Calculations on U3O7S (space group No. 6) with r²SCAN+U yield a volume of the conventional unit cell of 179.2 Å³ and a number of atoms in the cell of 11.
Calculations on zinc blende SnGe with PBEsol yield a cell volume of 228.0 Å³, a number of formula units Z of 4 and a volume per atom of 28.50 Å³.
Calculations on ScZr4 (space group No. 87) with TM yield a volume of the conventional unit cell of 230.1 Å³ and a number of atoms in the cell of 10.
With r²SCAN+rVV10, we obtain for LaAlSiS5 (space group No. 61) a cell volume V of 1428 Å³ and a number of atoms in the cell of 64.
Calculations on Cd8Pb (space group No. 139) with r2SCAN yield a volume of the conventional unit cell of 413.4 Å³ and a number of formula units Z of 2.
Calculations on AgNO3 (space group No. 161) with PBEsol yield a volume of the unit cell (hexagonal axes, Z = 6) of 381.2 Å³.
Calculations on tetragonal rutile SnO2 with PBE yield a unit-cell volume of 74.97 Å³ and a number of atoms in the cell of 6.
Calculations on NaLaZrTiO6 (space group No. 10) with PBE yield a volume of the conventional unit cell of 128.6 Å³, a number of atoms in the cell of 10 and a volume per atom of 12.86 Å³.
Calculations on V3Ru (space group No. 71) with PET-MAD-S 1.6 (machine-learned potential) yield a volume of the unit cell of 106.4 Å³, a number of formula units Z of 2 and a volume per atom of 13.30 Å³.
Calculations on Ag2NiSnS4 (space group No. 42) with BEEF-vdW yield a unit cell volume of 743.0 Å³ and a number of formula units Z of 4.
Calculations on Ti2SiGe3 (space group No. 5) with PBE yield a unit cell volume of 189.2 Å³ and a number of atoms in the cell of 12.
Calculations on rock salt ThS with HSE06+D3 yield a unit cell volume (8 atoms) of 177.2 Å³.
With PBEsol, we obtain for Al2AsSb (space group No. 115) a unit-cell volume of 104.0 Å³ and a number of formula units Z of 1.
With r2SCAN, we obtain for Cs2K2CdP2 (space group No. 166) a cell volume (hexagonal axes, 21 atoms) of 863.0 Å³.
With r2SCAN, we obtain for Li2SnF6 (space group No. 162) a conventional cell volume (9 atoms) of 95.01 Å³ and a volume per atom of 10.56 Å³.
Calculations on KNb3O6 (space group No. 189) with r2SCAN yield a cell volume V (10 atoms) of 155.3 Å³ and a volume per atom of 15.53 Å³.